First-principles data

Compound	Symmetry	Theory	Real part of the dielectric constant at a wavelength of 633 nm	Imaginary part of the dielectric function at 633 nm
tetragonal Pd2Cu3Au	P4/mmm, #123	r2SCAN	-10	16